Crystal  Theory  Shortest distance across [Å]  Interface dipole [eV]
Ta3B2(110) [P4/mbm]/MgBr2(0001) [P-3m1]  r2SCAN+rVV10  3.19  0.86